Calculated properties

Calculations on orthorhombic GdCrO₃ (Pnma, No. 62) with r²SCAN+U shifted to the HSE06 gap yield a direct absorption onset at α = 1 μm⁻¹ of 4.65 eV, a theoretical absorption onset relative to the band gap of 0.25 eV, a direct absorption onset at α = 10 μm⁻¹ of 5.22 eV, a direct absorption coefficient at 589 nm of 0.00 per μm and an ideal solar conversion efficiency of a 0.5 micron thick PV cell without phonon-assisted absorption of 0.0 %. Calculations on tetragonal Mg₂HgCdTe₄ (I4̄2m, No. 121) with DD-r²SCANH with spin-orbit coupling yield a theoretical energy gap of 1.9 eV. With r²SCAN+U, we obtain for trigonal Ni₄Ta₂O₉ (P3̄c1, No. 165) (calculated at 300 K) a κ_lat of 8.2 W m-1 K-1, an isotope-pure lattice thermal conductivity (LTC) of 8.3 W m-1 K-1, a lattice thermal conductivity κL for 100 nm grains of 4.4 W m-1 K-1, a lattice contribution to the thermal diffusivity of 2.7 mm²/s, a constant-volume heat capacity of 3.01 MJ/(m³ K) and an anharmonic phonon line width in % of frequency (heat-capacity-weighted average) of 2.1. With r²SCAN, we obtain for tetragonal LaPdGaGe₂ (I4̄m2, No. 119) an electron occupation of the 5d subshell per lanthanum atom of 2.1, an occupied La 5d band centre relative to EF of -2.94 eV, an electron occupation of the 4f subshell per lanthanum atom of 0.2, an occupied La 4f band centre relative to EF of -1.85 eV, an electron occupation of the 4d subshell per palladium atom of 9.3 and an occupied Pd 4d band centre relative to EF of -3.67 eV.